First-principles data

## K2Mo3O10 (C2/c)
r²SCAN results
volume of the unit cell (60 atoms): 977.4 Å³
volume per atom: 16.29 Å³